First-principles data

According to SevenNet-0 (machine-learned potential), BaAuO2 in C2/m, no. 12 has a unit cell volume of 195.8 Å³ and a number of formula units Z of 2. At the r²SCAN level, Sr(BF4)F in P21, no. 4 shows a unit cell volume of 214.2 Å³ and a number of atoms in the cell of 14. According to PET-OMat-S (machine-learned potential), RuPd in P-3m1, no. 164 has a unit-cell volume (Z = 2) of 58.10 Å³ and a volume per atom of 14.53 Å³. At the r²SCAN level, Ir5ZnGa4 in P4/mmm, no. 123 shows a cell volume V of 137.5 Å³, a number of formula units Z of 1 and a volume per atom of 13.75 Å³. According to r2SCAN+rVV10, K2CrU2Se6 in C2/m has a unit cell volume of 655.2 Å³ and a number of atoms in the cell of 22. At the r²SCAN level, MnAu4Ga in P-1, no. 2 shows a unit cell volume (Z = 2) of 204.0 Å³. At the r2SCAN+rVV10 level, Ba3PbS4 in Pm-3m, no. 221 shows a cell volume (Z = 1) of 248.4 Å³. According to HSE06, Ni6CoMn8O23F in P1, no. 1 has a cell volume of 368.5 Å³, a number of formula units Z of 1 and a volume per atom of 9.450 Å³.